Computed values

Al<sub>2</sub>SbBi (space group I-42d); DFT-r2SCAN; cell volume: 492.8 Å³; number of formula units Z: 4
intermetallic TaNi<sub>2</sub> (space group Fd-3m); mBEEF; cell volume: 295.9 Å³; number of formula units Z: 8
intermetallic TcAl<sub>2</sub> (space group Fddd); DFT-r2SCAN; cell volume: 344.2 Å³; number of atoms in the cell: 24
rock-salt TiC; PET-OMat-S (machine-learned potential); cell volume (Z = 4): 81.60 Å³
CsMnVCl6 (space group P312); MACE-MPA-0 (machine-learned potential); cell volume (Z = 1): 292.3 Å³
yttrium iridium carbide (YIrC<sub>2</sub>) (space group Amm2); DFT-r2SCAN; cell volume: 108.5 Å³; number of atoms in the cell: 8; volume per atom: 13.56 Å³
zirconium gallium nitride (Zr<sub>3</sub>GaN) (space group Cmcm); DFT-r2SCAN; cell volume: 343.2 Å³; number of formula units Z: 4; volume per atom: 17.16 Å³
double perovskite ReCaBa<sub>2</sub>O<sub>6</sub> (space group Fm-3m); DFT-r2SCAN; cell volume: 587.2 Å³; number of atoms in the cell: 40